DFT results

When SrZnAsF in P4/nmm is calculated with DFT-r2SCAN, the total magnetic moment per atom is 0.00 μ_B/atom.
We ran r2SCAN+U on MgTi2O4 in P1 and found that its total magnetic moment per atom is 0.29 μ_B/atom.
When Fe7(PO4)6 in No. 2 is calculated with r2SCAN+U, the total magnetic moment per atom is 0.00 μ_B/atom.
When Ba2CrMn2P2O2 in No. 119 is calculated with DFT-r2SCAN, the total magnetic moment per atom is 0.58 μ_B/atom.
We ran DFT-r2SCAN on Li2CuRhO4 in No. 10 and found that its total magnetic moment per atom is 0.00 μ_B/atom.
When La4Zn3Al in No. 166 is calculated with DFT-r2SCAN, the total magnetic moment per atom is 0.00 μ_B/atom.
When Sc2Mg3Zn2 in No. 65 is calculated with DFT-r2SCAN, the total magnetic moment per atom is 0.00 μ_B/atom.
We ran r2SCAN+U on Mg3NiO4 in No. 8 and found that its total magnetic moment per atom is 0.00 μ_B/atom.